C₇H₁₂INO (P-1); r²SCAN+rVV10; conduction-band density-of-states effective mass: 8.6 m₀; effective density of states at the conduction band edge at 300 K: 6.3e+20 cm⁻³; energy offset of the second conduction band from the first: 0.60 eV; effective mass of a hole (m*_h): 5.3 m₀; hole DOS mass m_dh: 4.0 m₀; N_V (300 K): 2e+20 cm⁻³